{"compound": "Br2 Cl4 K1 Pb1 Rb1 Sn1", "space_group": "P-1, No. 2", "system": "S-on-Cl substitution", "method": "the study of a defect in HSE06 (with r2SCAN+rVV10's lattice and size correction)", "donor ionisation energy EC − ED calculated with HSE06 [eV]": 2.12, "defect acceptor ionization energy EA − EV calculated with HSE06 [eV]": 0.48, "distance of the deepest charge transition level from the closer band edge, calculated with HSE06 [eV]": 0.48}
{"compound": "ordered MgSe0.5S0.5", "space_group": "P-4m2, No. 115", "system": "Ni interstitial", "method": "the study of a defect in HSE06 (with r2SCAN's lattice and size correction)", "donor ionisation energy EC − ED calculated with HSE06 [eV]": 0.93, "distance of the deepest charge transition level from the closer band edge, calculated with HSE06 [eV]": 0.93}